Computed values

Q: What does DFT (r2SCAN) give for tetragonal Mo$_{2}$C in I4/mcm, tetragonal?
A: The net moment is 0.00 μB/formula unit.

Task: estimate the hybrid DFT (HSE06) result for trigonal Ta$_{2}$CrGe$_{3}$C$_{6}$ in P3m1, trigonal (remark: another spin order may be lower).
Answer: net magnetic moment 2.76 μB/formula unit

Q: What does r2SCAN+rVV10 give for rhombohedral HgIn in R-3m, rhombohedral?
A: The total spin moment is 0.00 μB/formula unit.

Task: estimate the r2SCAN+rVV10 result for Li5Ir4F in R-3m.
Answer: net moment 0.00 μB/formula unit

Task: estimate the DFT (r2SCAN) result for cubic Cs$_{2}$LiPuF$_{6}$ in Fm-3m, cubic.
Answer: magnetic moment per formula unit 5.0 μB

Task: estimate the r2SCAN+rVV10 result for TlInTe in P-3m1.
Answer: magnetic moment 0.00 μB/formula unit

Task: estimate the r2SCAN+rVV10 result for AlP3O6N2 in C2.
Answer: total magnetic moment per formula unit 0.00 μB

Task: estimate the r2SCAN+rVV10 result for trigonal Hf$_{2}$Se$_{3}$S in P-3m1, trigonal.
Answer: total magnetic moment 0.00 μB/formula unit